{"compound": "intermetallic YNiRh4Ga2", "space_group": "P4/mmm", "method": "r²SCAN", "EFG V_zz (Y) [×10²¹ V/m²]": 1.63, "EFG asymmetry (Y)": 0.00, "EFG V_zz (Ni) [×10²¹ V/m²]": 8.24, "EFG asymmetry (Ni)": 0.00, "absolute value of eQV_zz/h at the nickel nucleus [MHz]": 32.3, "highest-frequency Ni NQR line [MHz]": 16.1}
{"compound": "thallium lead mercury iodide Tl2PbHgI6", "space_group": "P1", "method": "r2SCAN+rVV10", "EFG V_zz (Pb) [×10²¹ V/m²]": 17.4}
{"compound": "Cu6FeO8", "space_group": "Fm-3m", "method": "r2SCAN+U", "EFG V_zz (O) [×10²¹ V/m²]": -8.33, "EFG asymmetry (O)": 0.72, "absolute value of eQV_zz/h at the oxygen nucleus [MHz]": 5.15, "highest-frequency O NQR line [MHz]": 1.43}
{"compound": "C16H12Cd3N2O16", "space_group": "P-1", "method": "r2SCAN+rVV10", "EFG V_zz (N) [×10²¹ V/m²]": -7.55, "EFG asymmetry (N)": 0.24, "absolute value of eQV_zz/h at the nitrogen nucleus [MHz]": 3.73, "highest-frequency N NQR line [MHz]": 3.03}
{"compound": "intermetallic HfTi3Zn8", "space_group": "P3m1", "method": "r²SCAN", "EFG V_zz (Hf) [×10²¹ V/m²]": -1.11, "EFG asymmetry (Hf)": 0.00, "absolute value of eQV_zz/h at the hafnium nucleus [MHz]": 90.1, "highest-frequency Hf NQR line [MHz]": 19.3}
{"compound": "sodium cerium chromium sulfide Na3Ce2CrS6", "space_group": "C2/m", "method": "r²SCAN", "EFG V_zz (Cr) [×10²¹ V/m²]": -0.92, "EFG asymmetry (Cr)": 0.42, "absolute value of eQV_zz/h at the chromium nucleus [MHz]": 3.33, "highest-frequency Cr NQR line [MHz]": 1.71}
{"compound": "cesium lithium ruthenium fluoride CsLiRuF6", "space_group": "P312", "method": "r²SCAN", "EFG V_zz (Cs) [×10²¹ V/m²]": -13.6, "EFG asymmetry (Cs)": 0.00, "absolute value of eQV_zz/h at the cesium nucleus [MHz]": 1.13, "highest-frequency Cs NQR line [MHz]": 0.242, "EFG V_zz (Li) [×10²¹ V/m²]": 0.011, "EFG asymmetry (Li)": 0.00}
{"compound": "Y3Mg3Pd2Cu", "space_group": "P-62m", "method": "r²SCAN", "EFG V_zz (Y) [×10²¹ V/m²]": 3.25, "EFG asymmetry (Y)": 0.55, "EFG V_zz (Mg) [×10²¹ V/m²]": -0.23, "EFG asymmetry (Mg)": 0.03, "absolute value of eQV_zz/h at the magnesium nucleus [MHz]": 1.09, "highest-frequency Mg NQR line [MHz]": 0.327}
{"compound": "intermetallic Sc4PdZn2In", "space_group": "R-3m", "method": "r²SCAN", "EFG V_zz (Pd) [×10²¹ V/m²]": 4.79, "EFG asymmetry (Pd)": 0.00, "absolute value of eQV_zz/h at the palladium nucleus [MHz]": 76.4, "highest-frequency Pd NQR line [MHz]": 22.9, "EFG V_zz (Zn) [×10²¹ V/m²]": 0.58, "EFG asymmetry (Zn)": 0.00}
{"compound": "CuYAsO", "space_group": "P4/nmm", "method": "r²SCAN", "EFG V_zz (Y) [×10²¹ V/m²]": 7.32, "EFG asymmetry (Y)": 0.00, "EFG V_zz (Cu) [×10²¹ V/m²]": 1.28, "EFG asymmetry (Cu)": 0.00, "absolute value of eQV_zz/h at the copper nucleus [MHz]": 6.80, "highest-frequency Cu NQR line [MHz]": 3.40}
{"compound": "intermetallic V4WRu5", "space_group": "P4/mmm", "method": "r²SCAN", "EFG V_zz (W) [×10²¹ V/m²]": 1.15, "EFG asymmetry (W)": 0.00}
{"compound": "barium bismuth indium selenide Ba2BiInSe5", "space_group": "Cmc21", "method": "r2SCAN+rVV10", "EFG V_zz (Bi) [×10²¹ V/m²]": -19.9, "EFG asymmetry (Bi)": 0.02, "absolute value of eQV_zz/h at the bismuth nucleus [MHz]": 203, "highest-frequency Bi NQR line [MHz]": 33.8, "EFG V_zz (In) [×10²¹ V/m²]": 7.05, "EFG asymmetry (In)": 0.86}
{"compound": "CaRhPtGa2", "space_group": "I-4m2", "method": "r²SCAN", "EFG V_zz (Ca) [×10²¹ V/m²]": -2.46, "EFG asymmetry (Ca)": 0.00, "absolute value of eQV_zz/h at the calcium nucleus [MHz]": 2.43, "highest-frequency Ca NQR line [MHz]": 0.520, "EFG asymmetry (Rh)": 0.00}
{"compound": "intermetallic Pd2Pt2Au3", "space_group": "C2/m", "method": "r²SCAN", "EFG V_zz (Pd) [×10²¹ V/m²]": -1.81, "EFG asymmetry (Pd)": 0.21, "absolute value of eQV_zz/h at the palladium nucleus [MHz]": 28.9, "highest-frequency Pd NQR line [MHz]": 8.60}
{"compound": "Bi2OSe2", "space_group": "Cmc21", "method": "r2SCAN+rVV10", "EFG V_zz (O) [×10²¹ V/m²]": -7.42, "EFG asymmetry (O)": 0.28, "absolute value of eQV_zz/h at the oxygen nucleus [MHz]": 4.59, "highest-frequency O NQR line [MHz]": 1.36}
{"compound": "YAlGeO5", "space_group": "Pbam", "method": "r²SCAN", "EFG V_zz (Ge) [×10²¹ V/m²]": 4.21, "EFG asymmetry (Ge)": 0.23, "absolute value of eQV_zz/h at the germanium nucleus [MHz]": 20.0, "highest-frequency Ge NQR line [MHz]": 3.31}
{"compound": "CuPSe2", "space_group": "Pnma", "method": "r²SCAN", "EFG V_zz (Cu) [×10²¹ V/m²]": -3.03, "EFG asymmetry (Cu)": 0.53, "absolute value of eQV_zz/h at the copper nucleus [MHz]": 16.1, "highest-frequency Cu NQR line [MHz]": 8.43, "EFG V_zz (P) [×10²¹ V/m²]": -2.70, "EFG asymmetry (P)": 0.50}
{"compound": "C4H18Cl2CuN10O2", "space_group": "P-1", "method": "r2SCAN+rVV10", "EFG V_zz (Cu) [×10²¹ V/m²]": -3.10, "EFG asymmetry (Cu)": 0.76, "absolute value of eQV_zz/h at the copper nucleus [MHz]": 16.5, "highest-frequency Cu NQR line [MHz]": 9.02}
{"compound": "Cu3Au-type Pt3V", "method": "r²SCAN", "EFG V_zz (V) [×10²¹ V/m²]": 0.00}
{"compound": "AlInAg2Pd2Hf2", "space_group": "P-4m2", "method": "r²SCAN", "EFG V_zz (Pd) [×10²¹ V/m²]": 2.76, "EFG asymmetry (Pd)": 0.71, "absolute value of eQV_zz/h at the palladium nucleus [MHz]": 44.1, "highest-frequency Pd NQR line [MHz]": 12.2, "EFG V_zz (Ag) [×10²¹ V/m²]": -1.43, "EFG asymmetry (Ag)": 0.98}
{"compound": "Ti4CO", "space_group": "I41md", "method": "r²SCAN", "EFG V_zz (C) [×10²¹ V/m²]": 0.45, "EFG asymmetry (C)": 0.80, "EFG V_zz (O) [×10²¹ V/m²]": 0.12, "EFG asymmetry (O)": 0.11, "absolute value of eQV_zz/h at the oxygen nucleus [MHz]": 0.076, "highest-frequency O NQR line [MHz]": 0.023}
{"compound": "intermetallic LaPd4In8", "space_group": "I4/mmm", "method": "r²SCAN", "EFG V_zz (La) [×10²¹ V/m²]": 5.73, "EFG asymmetry (La)": 0.00, "absolute value of eQV_zz/h at the lanthanum nucleus [MHz]": 28.5, "highest-frequency La NQR line [MHz]": 6.12, "EFG V_zz (Pd) [×10²¹ V/m²]": -4.34, "EFG asymmetry (Pd)": 0.14}
{"compound": "MnFeNi6", "space_group": "P4/mmm", "method": "r²SCAN", "EFG V_zz (Mn) [×10²¹ V/m²]": 0.08, "EFG asymmetry (Mn)": 0.00, "absolute value of eQV_zz/h at the manganese nucleus [MHz]": 0.667, "highest-frequency Mn NQR line [MHz]": 0.200, "EFG V_zz (Fe) [×10²¹ V/m²]": 0.03}
{"compound": "ZnCu2SiSe2S2", "space_group": "C2", "method": "r²SCAN", "EFG V_zz (Cu) [×10²¹ V/m²]": -2.16, "EFG asymmetry (Cu)": 0.23, "absolute value of eQV_zz/h at the copper nucleus [MHz]": 11.5, "highest-frequency Cu NQR line [MHz]": 5.79, "EFG V_zz (Zn) [×10²¹ V/m²]": 2.92, "EFG asymmetry (Zn)": 0.03}
{"compound": "barium palladium oxide BaPd2O3", "space_group": "I41/amd", "method": "r²SCAN", "EFG V_zz (Ba) [×10²¹ V/m²]": -10.5, "EFG asymmetry (Ba)": 0.00, "absolute value of eQV_zz/h at the barium nucleus [MHz]": 60.1, "highest-frequency Ba NQR line [MHz]": 30.0}
{"compound": "Ra2CaNpO6", "space_group": "C2/m", "method": "r2SCAN+U", "EFG V_zz (Ra) [×10²¹ V/m²]": -4.30, "EFG asymmetry (Ra)": 0.67, "EFG V_zz (Ca) [×10²¹ V/m²]": 0.194, "EFG asymmetry (Ca)": 0.88, "absolute value of eQV_zz/h at the calcium nucleus [MHz]": 0.191, "highest-frequency Ca NQR line [MHz]": 0.038}
{"compound": "NaCu2CmF8", "space_group": "I422", "method": "r2SCAN+U", "EFG V_zz (Na) [×10²¹ V/m²]": 0.22, "EFG asymmetry (Na)": 0.00, "absolute value of eQV_zz/h at the sodium nucleus [MHz]": 0.545, "highest-frequency Na NQR line [MHz]": 0.273, "EFG V_zz (Cu) [×10²¹ V/m²]": -16.0, "EFG asymmetry (Cu)": 0.04}
{"compound": "ZnRuTaO6", "space_group": "P42nm", "method": "r²SCAN", "EFG V_zz (Zn) [×10²¹ V/m²]": 1.25, "EFG asymmetry (Zn)": 0.58, "absolute value of eQV_zz/h at the zinc nucleus [MHz]": 3.69, "highest-frequency Zn NQR line [MHz]": 1.05, "EFG V_zz (Ru) [×10²¹ V/m²]": 1.20, "EFG asymmetry (Ru)": 0.73}
{"compound": "Hf6CoGa2", "space_group": "P-62m", "method": "r²SCAN", "EFG V_zz (Co) [×10²¹ V/m²]": 10.0, "EFG asymmetry (Co)": 0.00, "absolute value of eQV_zz/h at the cobalt nucleus [MHz]": 102, "highest-frequency Co NQR line [MHz]": 21.9, "EFG V_zz (Ga) [×10²¹ V/m²]": 9.44, "EFG asymmetry (Ga)": 0.00}
{"compound": "manganese cobalt arsenide MnCoAs", "space_group": "P-62m", "method": "r²SCAN", "EFG V_zz (Mn) [×10²¹ V/m²]": -0.97, "EFG asymmetry (Mn)": 0.97, "absolute value of eQV_zz/h at the manganese nucleus [MHz]": 7.72, "highest-frequency Mn NQR line [MHz]": 2.05, "EFG V_zz (Co) [×10²¹ V/m²]": -2.37, "EFG asymmetry (Co)": 0.79}
{"compound": "strontium selenide SrSe3", "space_group": "P21", "method": "r2SCAN+rVV10", "EFG V_zz (Sr) [×10²¹ V/m²]": 4.16, "EFG asymmetry (Sr)": 0.38, "absolute value of eQV_zz/h at the strontium nucleus [MHz]": 30.6, "highest-frequency Sr NQR line [MHz]": 5.05}
{"compound": "intermetallic Sr2CaPd", "space_group": "Pnma", "method": "r²SCAN", "EFG V_zz (Sr) [×10²¹ V/m²]": 2.86, "EFG asymmetry (Sr)": 0.66, "absolute value of eQV_zz/h at the strontium nucleus [MHz]": 21.1, "highest-frequency Sr NQR line [MHz]": 3.39, "EFG V_zz (Ca) [×10²¹ V/m²]": -2.97, "EFG asymmetry (Ca)": 0.20}